We ran r2SCAN on YBiO4 (I41/a) and found that its main component Vzz of the EFG tensor at O is 13.3 ×10²¹ V/m², its (Vxx − Vyy)/Vzz at the O site is 0.07, its absolute value of eQV_zz/h at the oxygen nucleus is 8.25 MHz and its maximum oxygen nuclear quadrupole resonance (NQR) frequency is 2.47 MHz.